crystal  space group  case  theory  result
As2Ga6P3Sb  Pmm2  -  PET-MAD-S 1.6 (machine-learned potential)  lowest optical phonon frequency at Γ (imaginary shown as negative) 51.78 cm⁻¹; direction-averaged lattice contribution to the thermal conductivity at 300 K 23.01 W m⁻¹ K⁻¹; lattice thermal conductivity (κxx + κyy + κzz)/3 at 300 K with one isotope per element 23.60 W m⁻¹ K⁻¹
MgHgSn2P4  I-4  +0.8% uniaxial strain along [001]  r²SCAN  lowest optical phonon frequency at Γ (imaginary shown as negative) 52.75 cm⁻¹
CaBiSe3  C2/m  -  HSE06  lowest optical phonon frequency at Γ (imaginary shown as negative) -29.11 cm⁻¹
NbVO5  Pmn21  +2.4% biaxial strain in the (001) plane, other dimensions held  r²SCAN  lowest optical phonon frequency at Γ (imaginary shown as negative) -71.19 cm⁻¹; mean electronic dielectric constant ε∞ 4.843; static refractive index n(0) averaged over directions 2.201